Computed values

According to r2SCAN, Ta4CN3 (Pm-3m, No. 221) has a mean Bader basin volume (Ta) of 10.8 Å³, a mean Bader basin volume (C) of 11.4 Å³ and a mean Bader basin volume (N) of 10.4 Å³.
At the r²SCAN + spin-orbit coupling level, holes in the valence band of alpha-SnTe (remark: The undoped crystal's own electrons and holes change the coefficient by 10 μV/K or more up to 10¹⁸ per cm³ at 300 K, up to 10¹⁹ at 600 K and up to 10²⁰ at 900 K, and the second set's often at heavier doping and lower temperature too. Those values hang on the gap, and on giving electrons and holes the same relaxation time. r2SCAN usually makes a gap too narrow. HSE06 gives these bands a gap of 0.23 eV) shows a Seebeck coefficient at 300 K (doping 1e+20 per cm³) of 78 μV/K and a Seebeck coefficient at 300 K (doping 1e+21 per cm³) of 37 μV/K.
At the r2SCAN level, Zn4SeS3 (R3m, No. 160) (T = 300 K) shows a cubic forces at classical thermal displacements percent of harmonic of 21, a four phonon percent of heat carrying phonons scattering of 15 and a tunnelling percent of conductivity of 2.
At the r2SCAN level, Y6ZnGe2S14 (P3, No. 143) shows a mean electron mass of 0.79 electron masses.
According to r²SCAN+rVV10, SrZn2As2 (0001) with a LaNi2 (100) overlayer has a shortest distance across of 2.41 Å and an interface dipole of -1.74 eV.
At the r²SCAN+rVV10 level, CoMnO3 (R-3, No. 148) shows a largest spin moment on one atom of 2.589 μB.
At the MACE-MPA-0+D3(BJ) (machine-learned potential) level, Cs2TlVSe4 (I-42m, No. 121) (uniaxial strain ε = -0.75% along [110]) shows a lowest optical phonon at the zone centre (negative if imaginary) of 26.18 cm⁻¹.
At the r2SCAN level, the (113) surface of Ga2Te (P42/ncm) shows a surface energy of 0.53 J/m².